Calculated properties

* LiSb3O4Cl2 [Amm2], +2% biaxial strain in the (100) plane: r2SCAN+rVV10 energy relative to the unstrained cell 5.915 meV/atom, mean in-plane stress, positive in tension 2.789 GPa
* tetragonal Hf₃MnPt₁₂ [P4/mmm]: DFT-r2SCAN volume 15.8 Å³/atom